Computed values

ordered GaAs0.4Sb0.6 (space group I-4m2, tetragonal) was studied in PBEsol, where its calculated band gap equals 0.0 eV.